## CaPt2B2C (I4/mmm, no. 139)
r²SCAN results
optical absorption per unit volume of a small spherical particle in water between 400 and 700 nm: 15 μm²/μm³
optical absorption per unit volume of a small spherical particle in water between 700 and 1350 nm: 6.1 μm²/μm³

## CsBiGeCl6 (P312, no. 149)
r²SCAN shifted to the HSE06 gap + SOC results
long-wavelength index of refraction: 1.90
high-frequency dielectric constant: 3.61
index of refraction at 589 nm: 1.98
Δn(λ → ∞): 0.018
Δn(589 nm): 0.025
V_d: 15

## Ca3Pd2Sb3 (Cmcm)
r²SCAN results
bare plasma frequency ω_pl: 2.66 eV
root mean square (RMS) electron velocity on the Fermi surface: 5.08 ×10⁵ m/s
ρλ: 37.6 ×10⁻¹⁶ Ω m²
minimum unscreened plasma frequency: 2.01 eV
largest principal plasma frequency: 3.24 eV
ρ_0λ along the best axis: 27.2 ×10⁻¹⁶ Ω m²

## SrSc2O2 (I4/mmm, no. 139)
r²SCAN+rVV10 results
net magnetic moment μ: 0.00 Bohr magnetons per atom

## Zr3RhPdAuZn3 (P-6, no. 174)
r²SCAN results
palladium electric field gradient (V_zz): 13.4 ×10²¹ V/m²
Pd quadrupolar asymmetry parameter η_Q: 0.00
magnitude of e²qQ/h at the Pd site: 214 MHz
maximum palladium nuclear quadrupole resonance (NQR) frequency: 64.1 MHz
Zn quadrupolar asymmetry parameter η_Q: 1

## La3Ru2 (R-3c, no. 167), 99Ru Mössbauer spectroscopy
r²SCAN results
Ru Mössbauer shift δ (w.r.t. Ru metal): 0.05 mm/s
eQV_zz(Ru): -0.46 mm/s
ruthenium electric field gradient (V_zz): -5.97 ×10²¹ V/m²
Ru quadrupolar asymmetry parameter η_Q: 0.00

## MgSn(SO4)3 (R3c)
r²SCAN results
average Bader volume per Mg atom: 4.6 Å^3
average Bader volume per Sn atom: 9.5 Å^3
average Bader volume per S atom: 3.4 Å^3
average Bader volume per O atom: 16.3 Å^3

## GeTa2SbS4 (P-3m1, no. 164)
vdW-DF3-opt2 results
density: 7.06 g/cc
energy above the lowest-energy combination of other phases: 62 meV/atom
electronic density of states at the Fermi level N(E_F): 0.25 per eV per atom

## Cs3La3PuO8 (R-3m, no. 166)
r²SCAN results
Pu magnetic moment: 3.58 μB

## LaPdGa2Si (010) surface (Imm2, no. 44), film thickness 12.6 Å
r²SCAN results
E_surf: 1.17 J m⁻²

## Sr2BiVO6 (Cmc21, no. 36)
r²SCAN results
high-frequency dielectric constant: 3.64
ionic dielectric constant: 7.93
refr. index: 1.91
Δn: 0.159
electronic zero-frequency reflectivity R(0): 0.097
electronic polarizability: 18.5 Å³ per formula unit

## a-Sc2O3, Br_O, avg. over sites
HSE results
remark: this method missed its lab check; a learned potential made the glass; only 1 of 5 sites gave a value
E_t − E_V, vertical transition +1 → 0: 5.43 eV
vertical trap depth below the conduction band edge for q = +1 → 0: 0.24 eV

## bilayer MoO2Br2
r²SCAN+rVV10 results
work of separation: 0.221 J m⁻²
k_s: 14.0 GPa/nm
interlayer gap measured between outermost atom centers: 2.67 Å

## CsAgSe4 (P212121)
r²SCAN+rVV10 results
E_above_hull: 0.0 meV/atom
atomization energy per atom: 2.94 eV/atom
density: 5.14 g/cc

## MgIr2 (P63/mmc)
r²SCAN results
real part of the dielectric constant at a wavelength of 633 nm: -0.46
imaginary part of the relative permittivity at 633 nm: 32

## GdNiC2 (Amm2, no. 38)
r²SCAN results
theoretical band gap: 0.00 eV